DFT results

Crystal, Space group, System, Method, Result, expt.
MoSe, "C2/m, No. 12", nonmagnetic calculation, r2SCAN+rVV10, E_f -0.25 eV/atom, "Mo6Se6 (phase not stated): formation enthalpy -478.4 kJ/mol (298 K, fluorine combustion calorimetry)"
C5H5N2NaO4, P-1, -, r2SCAN+rVV10, hole effective mass at 6° from the a axis 2.6 m_e; hole effective mass at 6° from the b axis 4.6 m_e; hole eff. mass (6° from ab-plane normal) 28 m_e, -
MgAl2O4, P3m1, at 600 K, r2SCAN, lattice thermal conductivity 11 W/(m K); isotopically pure κ_ph 12 W/(m K); lattice thermal conductivity including grain-boundary scattering (100 nm grains) 8.2 W/(m K); phononic thermal diffusivity 2.9 mm²/s; constant-volume heat capacity 3.91 MJ/(m³ K); heat-capacity-weighted anharmonic phonon linewidth as a percentage of frequency 2.0, -
RuNiCu5Al, "Pmm2, No. 25", -, SevenNet-l3i5 (machine-learned potential), E_f -0.04 eV/atom, -